Calculated properties

Hf6Ta in I4/mmm, no. 139 by DFT-PBEsol → energy of formation 0.12 eV per atom
CdTlIBr2 in P2_1/m, no. 11 by DFT-HSE06 → computed band gap 3.45 eV